Computed values

At the r²SCAN+rVV10 level, glassy Hf$_{0.39}$Zr$_{0.36}$La$_{0.25}$O$_{1.71}$N$_{0.11}$ (remark: a learned potential made the glass) shows a vibrational entropy at 300 K of 2.57 k_B per atom and a zero-point energy of 63.2 meV per atom.
At the r2SCAN level, Mg$_5$La$_3$ (#229) shows a hull distance of 94 meV per atom, a cohesive energy per atom of 2.59 eV/atom, an electronic density of states at the Fermi level N(E$_F$) of 0.83 per eV per atom, an unrenormalized Sommerfeld coefficient γ$_0$ of 15.68 mJ/(mol K²) and a ρ$_{calc}$ of 3.72 g cm⁻³.
At the r2SCAN level, the yttrium manganese carbide Y₂MnC₄ (P-1) shows a hull distance of 23 meV per atom, a cohesive energy per atom of 6.35 eV/atom, an electronic density of states at the Fermi level N(E$_F$) of 0.26 per eV per atom, an unrenormalized Sommerfeld coefficient γ$_0$ of 4.20 mJ/(mol K²) and a ρ$_{calc}$ of 5.01 g cm⁻³.
At the r2SCAN level, InZn$_3$Ba$_2$Ge$_4$ (#115) shows a hull distance of 19 meV per atom, a cohesive energy per atom of 3.07 eV/atom, an electronic density of states at the Fermi level N(E$_F$) of 0.21 per eV per atom, an unrenormalized Sommerfeld coefficient γ$_0$ of 5.0 mJ/(mol K²) and a ρ$_{calc}$ of 6.38 g cm⁻³.
At the r2SCAN level, IrFeBaAs$_2$ (#119) shows a hull distance of 62 meV per atom, a cohesive energy per atom of 4.59 eV/atom, an electronic density of states at the Fermi level N(E$_F$) of 0.65 per eV per atom, an unrenormalized Sommerfeld coefficient γ$_0$ of 7.60 mJ/(mol K²), a ρ$_{calc}$ of 8.34 g cm⁻³ and a formation energy with SOC of -0.675 eV/atom.
At the r2SCAN level, Sc2Au4Zn5 (Fmmm) shows a hull distance of 49 meV per atom, a cohesive energy per atom of 3.10 eV/atom, an electronic density of states at the Fermi level N(E$_F$) of 0.29 per eV per atom, an unrenormalized Sommerfeld coefficient γ$_0$ of 7.6 mJ/(mol K²), a ρ$_{calc}$ of 10.22 g cm⁻³ and a formation energy with SOC of -0.475 eV/atom.
At the r²SCAN+U level, NpPu2F11 (Ibam) shows a hull distance of 49 meV per atom, an electronic density of states at the Fermi level N(E$_F$) of 0.43 per eV per atom, an unrenormalized Sommerfeld coefficient γ$_0$ of 14.3 mJ/(mol K²), a ρ$_{calc}$ of 6.36 g cm⁻³ and a DOS at the Fermi level (SOC included) of 0.48 per eV per atom.
At the PBEsol+DMFT level, V$_2$CoHfGe$_2$ (#107) shows a Sommerfeld parameter γ of 20.904 mJ/(mol K²).
According to r2SCAN, AgPt$_3$Ni$_2$ (#164) has a hull distance of 23 meV per atom, a cohesive energy per atom of 4.96 eV/atom, an electronic density of states at the Fermi level N(E$_F$) of 0.62 per eV per atom, an unrenormalized Sommerfeld coefficient γ$_0$ of 8.76 mJ/(mol K²), a ρ$_{calc}$ of 15.66 g cm⁻³ and a formation energy with SOC of -0.080 eV/atom.
According to PBEsol+DMFT, vanadium disilicide (VSi2) (#70) has a Sommerfeld parameter γ of 4.401 mJ/(mol K²). In experiments on VSi2 (P6222), the Sommerfeld coefficient is 6.06 mJ/(mol K²) (low-temperature specific heat).
According to PBEsol+DMFT, the (11$\bar{2}$0) face of InNi$_2$CoSb (#187) (6.2 Å film) has a Sommerfeld parameter γ of 24.235 mJ/(mol K²).
According to r2SCAN, V$_2$ZnTe$_2$O$_{10}$ (#2) has an entropy of lattice vibrations at 50 K of 20 J/(mol K), an entropy of lattice vibrations at 100 K of 75 J/(mol K), an entropy of lattice vibrations at 200 K of 192 J/(mol K), an entropy of lattice vibrations at 298 K of 292 J/(mol K), an entropy of lattice vibrations at 600 K of 513 J/(mol K) and an entropy of lattice vibrations at 1000 K of 694 J/(mol K).
According to PBEsol, HfTa3CN3 (Pm-3m) has a frequency of the lowest Γ-point optical mode (negative values denote imaginary frequencies) of 106.7 1/cm, a mean linear expansion coefficient α at 300 K of 7.904 10⁻⁶/K, a heat-capacity-weighted average of the mode Grüneisen parameters at 300 K of 2.661, an isobaric heat capacity at 300 K of 160.16 J/(mol K) and a S at 298.15 K of 202.24 J/(mol K).
According to PET-OMAD-S (machine-learned potential), Ir$_4$Al$_3$Sc (#229) has a mean linear expansion coefficient α at 300 K of 7.589 10⁻⁶/K, a heat-capacity-weighted average of the mode Grüneisen parameters at 300 K of 1.839, an isobaric heat capacity at 300 K of 182.08 J/(mol K) and a S at 298.15 K of 221.84 J/(mol K).
At the r²SCAN+rVV10 level, BaAl2Se4 (Cccm) shows an entropy of lattice vibrations at 50 K of 37.1 J/(mol K), an entropy of lattice vibrations at 100 K of 95.9 J/(mol K), an entropy of lattice vibrations at 200 K of 184.8 J/(mol K), an entropy of lattice vibrations at 298 K of 246.4 J/(mol K), an entropy of lattice vibrations at 600 K of 363.3 J/(mol K) and an entropy of lattice vibrations at 1000 K of 450.8 J/(mol K).
At the r2SCAN level, Pd6AgAl (P4/mmm) shows a hull distance of 43 meV per atom, a cohesive energy per atom of 4.21 eV/atom, an electronic density of states at the Fermi level N(E$_F$) of 0.93 per eV per atom, an unrenormalized Sommerfeld coefficient γ$_0$ of 17.60 mJ/(mol K²) and a ρ$_{calc}$ of 10.72 g cm⁻³.